Computed values

trigonal CoIrAsO6 (P-31c, No. 163), at T = 600 K
functional: r²SCAN+U
third-order anharmonic force in classically sampled thermal configurations as a percent of the harmonic force: 17
100 × τ_4ph⁻¹/τ_total⁻¹ for heat-carrying modes: 7
coherence contribution to lattice thermal conductivity in percent: 9

Y2SiO5 (P21/c), at 600 K
functional: DFT-r2SCAN
third-order anharmonic force in classically sampled thermal configurations as a percent of the harmonic force: 18
100 × τ_4ph⁻¹/τ_total⁻¹ for heat-carrying modes: 15
coherence contribution to lattice thermal conductivity in percent: 47

cubic Ca3Zn3Te2O12 (Ia-3d, No. 230), at T = 300 K
functional: DFT-r2SCAN
third-order anharmonic force in classically sampled thermal configurations as a percent of the harmonic force: 15
100 × τ_4ph⁻¹/τ_total⁻¹ for heat-carrying modes: 4
coherence contribution to lattice thermal conductivity in percent: 18

MgSi(BO3)2 (R-3), at 600 K
functional: DFT-r2SCAN
third-order anharmonic force in classically sampled thermal configurations as a percent of the harmonic force: 15
100 × τ_4ph⁻¹/τ_total⁻¹ for heat-carrying modes: 7
coherence contribution to lattice thermal conductivity in percent: 6